BiIO12Zn6 (No. 148)
functional: r2SCAN+rVV10
cell volume (hexagonal axes, Z = 3): 684.0 Å³